{"formula": "Co4HfZrSi4", "sg": "Cmmm", "xc": "PBEsol", "cell volume V (20 atoms) [Å³]": 261.2, "volume per atom [Å³]": 13.06}